Computed values

WC gives tetragonal In<sub>3</sub>GaSb<sub>4</sub> (space group I-42m, no. 121) a unit cell volume of 537.3 Å³ and a number of formula units Z of 2.
PBEsol gives orthorhombic PdNiGe<sub>2</sub> (space group Pmc2<sub>1</sub>, no. 26) a unit-cell volume (8 atoms) of 115.8 Å³ and a volume per atom of 14.47 Å³.